Simulation summary

half-Heusler HfPtGe (space group F-43m) was studied in r2SCAN meta-GGA, where its lowest Γ-point phonon frequency excluding acoustic modes (imaginary reported as negative) equals 172.3 1/cm.